Calculated properties

We ran r2SCAN+rVV10 on Cu(001)/W-ended tungsten carbide-structured WC(0001) and found that its work of separation is 4.39 J/m², its work of adhesion (at most twice the metal's surface energy) is 4.04 J/m², its contact angle is 0 degrees and its spacing is 2.14 Å. We ran r2SCAN+rVV10 on Sb₂Te₃(0001)/MgAl₂Se₄(0001) and found that its work of separation is 0.20 J/m², its shortest distance across is 3.71 Å and its interface dipole is 0.09 eV. We ran r2SCAN+rVV10 on ZrIr₃(110)/Gd₂O₃(110) (remark: this method failed a lab check: work of separation) and found that its work of separation is 2.41 J/m². We ran r2SCAN+rVV10 on HoTl(110)/AlGaN₂(100) [wurtzite (11-20)], coincidence cell 2 (remark: this method failed a lab check: work of separation) and found that its work of separation is 1.84 J/m². When CoB(110)/Pr(0001) is calculated with r2SCAN+rVV10, the work of separation is 3.98 J/m², the shortest distance across is 2.70 Å and the contact potential is 1.94 eV. We ran r2SCAN+rVV10 on Nb₂AlC(0001)/CrB(111) and found that its work of separation is 5.30 J/m², its shortest distance across is 2.20 Å and its contact potential is -0.30 eV. We ran r2SCAN+rVV10 on the NbCoTe₂ bilayer (remark: this method failed a lab check: work of separation) and found that its work of separation is 0.37 J/m². We ran r2SCAN+rVV10 on InGaP₂(001) [zincblende (100)]/Cu₂ZnSnS₄(001), coincidence cell 2 and found that its work of separation is 2.20 J/m², its shortest distance across is 2.23 Å and its interface dipole is -0.362 eV. We ran r2SCAN+rVV10 on SrPd₂(111)/WC(112̄0) and found that its work of separation is 2.99 J/m², its shortest distance across is 2.05 Å and its contact potential is -2.00 eV. When NiAl(110)/B-ended CuAl2-structured Mo₂B(001) is calculated with r2SCAN+rVV10, the work of separation is 3.69 J/m², the work of adhesion (at most twice the metal's surface energy) is 3.69 J/m², the contact angle is 32 degrees and the spacing is 1.57 Å. We ran r2SCAN+rVV10 on P₂O₅(100)/cubic SrZrO₃(110) and found that its work of separation is 1.38 J/m², its shortest distance across is 1.50 Å and its interface dipole is 1.53 eV. We ran r2SCAN+rVV10 on Bi₂MgO₆(100)/AlN(101̄0) and found that its work of separation is 2.73 J/m², its shortest distance across is 1.79 Å and its interface dipole is 1.72 eV.